Compound, Symmetry, Method, Energy width ΔE of the hyperbolic window [eV], Average interband ε₂ between 800 and 2500 nm
Zn5In, C2/m, r²SCAN, 0.00, 47